First-principles data

| compound | space group | functional | result |
|---|---|---|---|
| rhombohedral MnHf3Mo8O32 (manganese hafnium molybdenum oxide) | R-3m, #166 | r²SCAN+U | volume of the unit cell (hexagonal axes, Z = 3) 3284 Å³ |
| Li2TaVO6 | R3 | PET-OMat-S (machine-learned potential) | unit-cell volume (hexagonal axes, Z = 3) 308.6 Å³; volume per atom 10.29 Å³ |
| B2 potassium hydride | - | AFQMC | unit-cell volume (2 atoms) 37.41 Å³ |
| cubic RbMgRhH6 (rubidium magnesium rhodium hydride) | F-43m, #216 | mBEEF | cell volume 425.4 Å³; number of formula units Z 4 |